Computed values

formula  functional  shear modulus [GPa]  Young's modulus [GPa]  Poisson ratio  density [g/cm³]  hydrostatic bulk modulus [GPa]  universal anisotropy index
aeschynite-type YCrWO6  r2SCAN+U  99.3  252  0.27  6.78  180  0.32